Formula & Symmetry & Theory & Remark & Magnetic moment [μB/formula unit] \\
\hline
RbSeO$_{2}$F & Pnma & PBE0 & - & 0.00 \\
LiMn$_{2}$AsO$_{6}$ & R3 & r2SCAN+U & - & 2.0 \\
CoPtCuAl$_{3}$ & Pmm2 & WC & another spin order may be lower & 1.37 \\
Tl$_{3}$CuTe$_{2}$ & Pmn2$_{1}$ & r2SCAN+rVV10 & - & 0.00 \\
TiNbO$_{4}$ & I$\bar{4}$m2 & DFT (PBEsol) & - & 0.57 \\
Cs$_{2}$AgTaS$_{4}$ & Fddd & HSEsol & - & 0.00 \\
Pb$_{2}$FeAsO$_{6}$ & Fm$\bar{3}$m & r2SCAN meta-GGA & not the ground state & 5.0 \\
Ce$_{3}$AlN & Pm$\bar{3}$m & DFT (PBEsol) & - & 2.06 \\
Be35NiSe36 & P1 & r2SCAN meta-GGA & - & 0.00 \\
Ca$_{2}$CuFe$_{2}$P$_{4}$ & Ibam & DFT (PBE) & - & 0.00 \\
PbLaFe$_{2}$O$_{6}$ & R32 & DFT (PBE) & another spin order may be lower & 6.74 \\
AuLaCaSi3 & Fmmm, No. 69 & r2SCAN meta-GGA & - & 0.00 \\
Ca23InPaW7O48 & P-1 & r2SCANh & - & 0.00 \\
Rb2PbMo2O8 & R-3m & r2SCAN meta-GGA & - & 0.00 \\
Mg3ZnTe4 & I-42m & HSE06 hybrid DFT & - & 0.00 \\
MnPd$_{3}$Pt$_{4}$ & I4/mmm & r2SCAN meta-GGA & - & 5.93 \\
Ag2BeGeO4 & I-4 & r2SCAN meta-GGA & - & 0.00 \\
FeCo$_{7}$ & Fmmm & r2SCAN meta-GGA & - & 15.40 \\
YPdCu$_{4}$ & F$\bar{4}$3m & r2SCAN meta-GGA & - & 0.00 \\
RbBa$_{2}$PdH$_{5}$ & I4/mcm & r2SCAN meta-GGA & - & 0.00 \\
Zr$_{2}$Si$_{3}$ & Pmmn & DFT (PBEsol) & - & 0.00 \\
Mn$_{3}$NiN (manganese nickel nitride) & Pm$\bar{3}$m & revPBE & other calculations of this phase find no net moment & 7.38 \\
Ca2CuPI2 & P63/mmc & r2SCAN+rVV10 & - & 0.00 \\
CaFe$_{2}$Ti$_{2}$(PO$_{4}$)$_{6}$ & R3 & r2SCAN+U & - & 8.00 \\
CuNiO2 & C2/m & OFR2 & other calculations of this phase find no net moment & 1.0 \\
LiYTe$_{2}$ & R$\bar{3}$m & r2SCAN meta-GGA & - & 0.00 \\
MgNiGa$_{2}$(BO$_{3}$)$_{4}$ & P$\bar{1}$ & r2SCAN meta-GGA & - & 0.00 \\
ScHf$_{3}$C$_{4}$ & Pm$\bar{3}$m & r2SCAN meta-GGA & - & 0.00 \\
Cs$_{5}$KO$_{2}$F$_{2}$ & P1 & r2SCAN meta-GGA & - & 0.00 \\
PdInSb & I4/mmm & r2SCAN meta-GGA & - & 0.00 \\
MnFe & R$\bar{3}$m & DFT (PBEsol) & doubtful: the cells may be in different spin or electronic states, so their differences needn't come from the stated change & 0.17 \\
Li$_{3}$ScO$_{3}$ & R$\bar{3}$c & r2SCAN meta-GGA & - & 0.00 \\